| Formula | Space group | Functional | Mean Bader charge (Ta) [e] | Mean Bader charge (Nb) [e] | Mean Bader charge (Se) [e] | Mean Bader charge (S) [e] |
|---|---|---|---|---|---|---|
| TaNb2Se2S4 | #156 | r²SCAN+rVV10 | 1.62 | 1.75 | -0.79 | -0.88 |